Computed values

According to DFT-HSE06, DyCa3As3 in Cc (remark: 4f levels left out) has a theoretical band gap of 1.43 eV.